Simulation summary

| crystal | space group | theory | energy above hull [meV/atom] | cohesive energy [eV/atom] | density [g/cm³] |
|---|---|---|---|---|---|
| RhCdKF6 | Imma | r2SCAN meta-GGA | 60 | 3.69 | 4.02 |